Calculations on La8MgAl2 in Immm with DFT-r2SCAN yield an absolute value of the nuclear quadrupole coupling constant of aluminum of 3.88 MHz and a highest NQR transition frequency for Al of 1.11 MHz.
Calculations on ordered Ta0.5Nb2.5Ru2 in C2/m with DFT-r2SCAN yield an interband imaginary permittivity ε″ at 3 eV of 27 and an interband imaginary permittivity ε″ at 5 eV of 17.
With mBEEF, we obtain for a GaB2As2Sb(100) slab in Imm2 (5.3 Å thick layer) an electronic density of states near the Fermi level (within about 0.2 eV) of 0.068 states/eV per atom.
With r²SCAN+rVV10, we obtain for AuAlTe2 in Ibam a conduction-band effective mass of 0.25 m_e.